First-principles data

compound & symmetry & method & superconducting temperature by isotropic Eliashberg theory in r2SCAN [K] \\
\hline
Nb3Te2 & I4/mmm & isotropic Eliashberg theory in r2SCAN & 1.1 \\
Ti8C5 & R-3m & isotropic Eliashberg theory in r2SCAN & 0.0 \\